DFT results

* Cr2TiS4 in C2/m: HSE largest principal hole effective mass 2.0 m₀, mh* (DOS) 1.7 m₀, effective density of states in the valence band at 300 K 5.5e+19 cm⁻³
* beta-AuSe: HSE06 with spin–orbit coupling largest principal hole effective mass 1.0 m₀, mh* (DOS) 0.65 m₀, effective density of states in the valence band at 300 K 1.3e+19 cm⁻³